Simulation summary

Formula & Symmetry & Functional & Result \\
\hline
AlCuCo & P3m1 & PBEsol & unit cell volume (3 atoms) 35.78 Å³ \\
Al$_3$Zn$_3$Ta$_2$ & Pmmm & r2SCAN & unit cell volume 120.6 Å³; number of atoms in the cell 8; volume per atom 15.07 Å³ \\
KLa$_5$S$_8$ & I$\bar{4}$ & optB88-vdW & unit cell volume (28 atoms) 689.3 Å³ \\
MgCd3HgTe5 & Imm2 & MACE-MPA-0 (machine-learned potential) & unit cell volume 729.3 Å³; number of atoms in the cell 20 \\
V3Mo3Si2 & R32 & LDA & unit cell volume (hexagonal axes) 316.5 Å³; number of atoms in the cell 24 \\
InY$_6$Si$_2$ & Immm & r2SCAN & unit cell volume (Z = 4) 959.4 Å³ \\
CaRhP & P-6m2 & OFR2 & unit cell volume 57.46 Å³; number of formula units Z 1; volume per atom 19.15 Å³ \\
FeTa$_6$Sb$_2$ & P$\bar{6}$2m & PBEsol & unit cell volume 158.5 Å³; number of formula units Z 1; volume per atom 17.61 Å³ \\
Mg$_3$HgS$_2$Se$_2$ & Pmm2 & r2SCAN & unit cell volume 201.7 Å³; number of formula units Z 1 \\
VLa$_4$LiO$_8$ & Cmmm & PBE+U & unit cell volume 379.7 Å³; number of formula units Z 2 \\
VLaSrO$_4$ & I4mm & r2SCAN & unit cell volume (14 atoms) 187.9 Å³ \\
W$_2$CrSe$_2$S$_4$ & R3m & r2SCAN+rVV10 & unit cell volume (hexagonal axes, 27 atoms) 504.9 Å³; volume per atom 18.70 Å³ \\
CuAl3Se5 & P1 & r2SCAN & unit cell volume 210.9 Å³; number of formula units Z 1; volume per atom 23.43 Å³ \\
Cr$_2$V$_2$NbTa & Imm2 & PET-OMat-S (machine-learned potential) & unit cell volume 174.9 Å³; number of formula units Z 2; volume per atom 14.58 Å³ \\
Cd2O8SSe & No. 6 & PBE & unit cell volume 165.3 Å³; number of formula units Z 1 \\
W2Nb2SeTe7 & Pm & rev-vdW-DF2 & unit cell volume (12 atoms) 304.7 Å³ \\
RuMn$_3$Ta$_2$ & P6$_3$/mmc & r2SCAN & unit cell volume (12 atoms) 171.6 Å³ \\
LiCON & Pca21 & r2SCAN & unit cell volume (16 atoms) 109.6 Å³ \\
BiNbO4 & I41/a & PET-MAD-S 1.6 (machine-learned potential) & unit cell volume 320.2 Å³; number of formula units Z 4; volume per atom 13.34 Å³ \\
BeMgGe$_2$P$_4$ & I$\bar{4}$ & r2SCAN & unit cell volume 315.6 Å³; number of formula units Z 2; volume per atom 19.72 Å³ \\
InZr$_2$Mg & Cmmm & PBEsol & unit cell volume 169.0 Å³; number of atoms in the cell 8; volume per atom 21.12 Å³ \\
Sr2HfTiO6 & I4/m & r2SCANh & unit cell volume (20 atoms) 254.0 Å³ \\
Gd2S3-type Sc$_2$O$_3$ & - & r2SCAN & unit cell volume (20 atoms) 206.5 Å³ \\
TaLuMg$_2$O$_6$ & R3 & MACE-MPA-0 (machine-learned potential) & unit cell volume (hexagonal axes, Z = 3) 352.8 Å³ \\
ScCd$_2$Ge & P4/mmm & r2SCAN & unit cell volume (Z = 1) 79.67 Å³ \\
SrCs$_2$BrCl$_3$ & Immm & r2SCAN+rVV10 & unit cell volume (14 atoms) 566.7 Å³ \\
Hf$_3$Lu$_4$N$_4$S$_6$ & Pm & HSE06 & unit cell volume 312.6 Å³; number of formula units Z 1 \\
RhBaSbF & P4/nmm & r2SCAN & unit cell volume (Z = 2) 183.5 Å³ \\
Ti$_4$SiC$_3$ MAX phase & - & r2SCAN & unit cell volume (16 atoms) 184.8 Å³; volume per atom 11.55 Å³ \\
HfSn3O8 & Pmmm & PBEsol & unit cell volume (12 atoms) 130.7 Å³ \\
HfTa2Nb3C6 & P4mm & PET-MAD-S 1.6 (machine-learned potential) & unit cell volume (12 atoms) 136.7 Å³ \\
InZnMg$_2$ & Pmmm & r2SCAN & unit cell volume (4 atoms) 80.44 Å³ \\